DFT results

Al0.52Si0.31B0.17O1.655 glass by r²SCAN with HSE06's shift (remark: a learned potential made the glass) => computed optical gap E_opt from Tauc extrapolation 6.276 eV, refractive index n at λ = 633 nm 1.580
Pb4SbAsBr2 (space group I-4m2) by SOGGA => C44 5.88 GPa, νH 0.348, vL (polycrystal) 2.615 km/s, aggregate shear-wave velocity VS 1.262 km/s, ΘD (elastic) 134.7 K
Sn3BiAs4 (space group Cmmm) by r²SCAN+rVV10 => heat of formation -0.05 eV per atom
Ba2N2Zn (space group I4/mmm, no. 139), mobile holes (h⁺) by r²SCAN + SOC (remark: The undoped crystal's own electrons and holes change the coefficient by 10 μV/K or more up to 10¹⁸ per cm³ at 600 K and up to 10¹⁹ at 900 K, and the second set's often at heavier doping and lower temperature too. Those values, of which some even have their sign reversed, hang on the gap, and on giving electrons and holes the same relaxation time. r2SCAN usually makes a gap too narrow. HSE06 gives these bands a gap of 1.21 eV) => max. power factor/τ (Seebeck magnitude ≥ 100 μV/K, T = 300 K) 23 ×10¹⁰ W/(m K² s)
Ag5Zn2 (space group I4/mmm, no. 139) by HSE06 => heat of formation -0.02 eV per atom
FeGa3Sc3Sn2 (space group P-62m, no. 189) by r2SCAN => resistivity–mean free path product along the worst axis 139 ×10⁻¹⁶ Ω m²
Al9Ir2 (space group P21/c, no. 14) by r2SCAN => shear elastic modulus 81.4 GPa, Young modulus 200 GPa, Poisson's coefficient ν 0.23, theoretical density 5.87 g/cm3, bulk modulus 122 GPa, elastic anisotropy (universal index) 0.20
Br3CdTl (space group Pnma, no. 62) by r²SCAN+rVV10 => hydrostatic pressure coefficient of the energy gap -74.9 meV/GPa, computed ∂Eg/∂(ln V) 2.02 eV, computed rate of change of the minimum vertical gap with the natural logarithm of volume 2.10 eV, bulk modulus 27.0 GPa
Br6H2Se (space group C2/c, no. 15) by r²SCAN+rVV10 => hole effective mass along the a axis 1.2 m0, effective mass of holes along c* 3.4 m0, hole effective mass along [010] 20 m0
AlY3Zn3 (space group C2/m, no. 12) by r2SCAN => imaginary dielectric function ε2 (interband only) at 3 eV 8.2, imaginary dielectric function ε2 (interband only) at 5 eV 7.3
Ba2Sb (space group I4/mmm, no. 139) by PBEsol + SOC => ΔSC 0.39 meV, relative width of the superconducting gap distribution 150 %, superconducting London penetration depth 120 nm, superconducting coherence length 92 nm, electronic specific heat coefficient γ including electron-phonon enhancement 9.9 mJ/(K² mol of formula units), density of states at the Fermi level for both spins 0.79 per eV per atom
CrGe (space group P213, no. 198), (110)-oriented surface by r2SCAN => specific surface energy 1.02 J m-2
Fe6MoTa2 (space group P-6m2, no. 187) by r2SCAN => maximum atomic magnetic moment μ_max 2.68 μB, spontaneous magnetization 1.39 T, abs((N_↑ − N_↓)/(N_↑ + N_↓)) at EF 23 %, energy change from FM to the most stable non-FM ordering 10 meV per magnetic atom
Co3Cu3O16Te2 (space group P1, no. 1) by r²SCAN+U => compression modulus 128 GPa
InSe3 (space group P1, no. 1), mobile holes (h⁺) by HSE06 + SOC => Seebeck coefficient at 900 K and a carrier concentration of 1e+18 cm⁻³ 751 μV K⁻¹, Seebeck coefficient at 900 K and a carrier concentration of 1e+19 cm⁻³ 559 μV K⁻¹, Seebeck coefficient at 900 K and a carrier concentration of 1e+20 cm⁻³ 362 μV K⁻¹, Seebeck coefficient at 900 K and a carrier concentration of 1e+21 cm⁻³ 169 μV K⁻¹
Br3ISc2 (space group C2/m, no. 12) by r²SCAN+rVV10 => hole effective mass along [010] 1.9 m0, mh* at 3° from [101] 4.1 m0
Ba2CRu2Si2 (space group C2/m, no. 12) by r2SCAN => avg. Im ε_inter for λ from 800 to 2500 nm 15
InP (space group P42/mnm, no. 136), (001)-oriented surface, 14.6 Å thick by HSE06 => computed minimum direct energy gap 1.469 eV; vs experiment: bulk InP (zincblende, F-43m): band gap 1.34 eV (298 K, direct)
Ni2Tb2Zn (space group Immm, no. 71), (101)-oriented surface, outermost layer half a plane of Zn, subsurface Tb by r2SCAN => scalar surface stress ½ Tr f (positive if tensile) 1.6 N/m
orthorhombic Br3CsPb, uniaxial ε_[010] = +1.6%, ε⊥ = 0 by r2SCAN => lowest optical-branch frequency at the BZ center (negative for an imaginary mode) 18.59 cm^-1, orientationally averaged electronic relative permittivity εr,∞ 3.594, static refractive index n(0) averaged over directions 1.896
BiH3Pu3 (space group Pm-3n, no. 223) by r2SCAN => Fermi-level DOS including spin-orbit effects 0.80 per eV per atom
Al3HfZr12 (space group P4/mmm, no. 123) by r2SCAN => heat of formation -0.20 eV per atom
Rb3SSe2 (space group P-62m, no. 189) by r²SCAN+rVV10 => principal component of the electric field gradient at the selenium site 62.3 ×10²¹ V/m², η of the EFG at Se 0.00, principal component of the electric field gradient at the sulfur site 28.1 ×10²¹ V/m², η of the EFG at S 0.00, magnitude of the S quadrupole coupling constant 47.1 MHz, S NQR frequency ν_NQR (highest line) 23.6 MHz
NiSbSi (space group P21/c, no. 14) by r2SCAN => imaginary dielectric function ε2 (interband only) at 0.5 eV 15, imaginary dielectric function ε2 (interband only) at 0.75 eV 18, imaginary dielectric function ε2 (interband only) at 1 eV 23, imaginary dielectric function ε2 (interband only) at 1.25 eV 29, imaginary dielectric function ε2 (interband only) at 1.5 eV 35, imaginary dielectric function ε2 (interband only) at 2 eV 38